Simulation summary

sodium calcium yttrium telluride Na3CaY3Te7 (space group R3m) | r2SCAN+rVV10 (remark: the crystal is unstable) | energy of decomposition releasing solid tellurium: 2.72 eV per Te atom